DFT results

PbCO3 (lead carbonate) [Pmmn, orthorhombic], under an applied pressure of 2 GPa; r2SCAN+rVV10; a: 4.989 Å; b-axis lattice constant: 5.213 Å; cell length c: 4.498 Å; ρ: 7.585 g/cm3; ⟨dNN⟩: 1.557 Å; shortest C–neighbor distance in the first coordination shell: 1.287 Å; vs expt.: PbCO3 (cerussite, Pnma) at ambient pressure: density = 6.6 g/cm³ (specific gravity)